GeSeS (I2$_1$2$_1$2$_1$)
functional: r2SCAN
volume: 26 Å³ per atom

AgCeIBr$_4$ (C2/m)
functional: r²SCAN+rVV10
mean Bader basin volume (Ag): 22.3 Å³
mean Bader basin volume (Ce): 19.6 Å³
mean Bader basin volume (I): 47.1 Å³
mean Bader basin volume (Br): 38.4 Å³

Al$_7$Ag$_3$ (C2/m)
functional: PET-OMAD-S (machine-learned potential)
bulk modulus: 90 GPa

AgScSe$_2$ (P3m1)
functional: r2SCAN
mean electron effective mass: 0.89 electron masses

tetragonal Ba$_2$ZnN$_2$(110) deposited on wolframite InNbO$_4$(010)
functional: r²SCAN+rVV10
work of separation: 1.46 J/m²
shortest distance across: 2.25 Å
interface dipole: -2.27 eV

TaGaTe (P4/nmm)
functional: r2SCAN
net magnetic moment: 0.0 μB per atom

chalcopyrite cadmium germanium arsenide
functional: HSE06+D3
computed band gap: 0.7 eV
experimental value: band gap 0.53 eV (chalcopyrite, 298 K)

ZnNiCoTi (F$\bar{4}$3m)
functional: r2SCAN
density of states within about 0.4 eV of the Fermi level: 0.731 states/eV per atom

Ni$_7$Th$_2$ (R$\bar{3}$m)
functional: r2SCAN
net spin moment (with spin-orbit coupling): 0.79 μB per formula unit

Al$_2$GaP$_3$ (Immm)
functional: PET-OMAD-S (machine-learned potential)
remark: without LO-TO splitting
highest zone-center phonon frequency: 311 cm⁻¹

Rh$_{12}$Sr$_2$As$_7$ (P$\bar{6}$)
functional: r2SCAN
formation energy: -0.7 eV per atom

CaCoGe2 (Cmcm)
functional: r2SCAN
computed band gap: 0.0 eV

Zr6CrTe2 (P-62m)
functional: r²SCAN+SOC
magnetic anisotropy constant: 0.57 MJ/m³
magnetic anisotropy energy: 0.70 meV per magnetic atom

La2TiAu4O2 (Cmcm)
functional: r2SCAN
formation energy: -1.6 eV per atom

BiYCaSrO$_6$ (P$\bar{1}$), electrons in the conduction band
functional: r²SCAN+SOC
Seebeck coefficient at 600 K (doping 1e+18 per cm³): -607 μV/K
Seebeck coefficient at 600 K (doping 1e+19 per cm³): -411 μV/K
Seebeck coefficient at 600 K (doping 1e+20 per cm³): -231 μV/K
Seebeck coefficient at 600 K (doping 1e+21 per cm³): -100 μV/K

Zn$_3$S$_2$Te (I$\bar{4}$m2)
functional: PBEsol
mean electron effective mass: 0.13 electron masses

W2S3Te (Pm)
functional: HSE06+D3(BJ)
computed band gap: 1.2 eV

In4Ga (P4/nbm)
functional: r2SCAN
absorption of a small sphere in water (400 to 700 nm): 5.8 μm²/μm³
absorption of a small sphere in water (700 to 1350 nm): 1.3 μm²/μm³

3R-CuLaO$_2$, (01$\bar{1}$2) surface plane
functional: r²SCAN+rVV10
surface ionization energy: 4.1 eV

trigonal SrMg$_2$Sb$_2$(0001) deposited on hexagonal WS$_2$(0001)
functional: r²SCAN+rVV10
work of separation: 0.372 J/m²
shortest distance across: 2.85 Å
interface dipole: -0.0809 eV

BaPd(SO4)2 (C2/m), Y on Ba's site, in the growth that favours it most
functional: r²SCAN with HSE06 band edges
formation energy with Fermi level at valence band top (charge +1): -0.24 eV
formation energy with Fermi level at valence band top (charge 0): 1.41 eV

CH$_4$ (methane) (C2/c), at 2 GPa
functional: HSE06+BSE
binding energy of the lowest direct exciton: 1.390 eV
energy of the lowest bright exciton: 8.155 eV
refractive index at 589 nm with excitons: 1.607

O in Mo at 900 K
functional: r2SCAN
free energy of segregation to grain boundaries: -2.682 eV
segregation energy at the deepest site: -2.830 eV
volume added per dissolved atom: 9.731 Å³

Pd$_2$CaBaP$_2$ (P$\bar{3}$m1)
functional: r2SCAN
interband ε2 (0.5 eV): 2.6
interband ε2 (0.75 eV): 9.2
interband ε2 (1 eV): 21
interband ε2 (1.25 eV): 9.9
interband ε2 (1.5 eV): 6.5
interband ε2 (2 eV): 6.2